| compound | space group | case | functional | remark | result |
|---|---|---|---|---|---|
| LaTmO3 | Pnma | point defect H_i, growth conditions most conducive to defect formation | r2SCAN with HSE06 band edges | further charges may be stable | formation energy with Fermi level at valence band top (charge +1) -1.83 eV; formation energy with Fermi level at valence band top (charge -1) 5.62 eV |
| Sc3CuGa3 | C2/m | - | phonons alone in r2SCAN, at 300 K | - | mean free path of electrons at 300 K in r2SCAN 4.1 nm |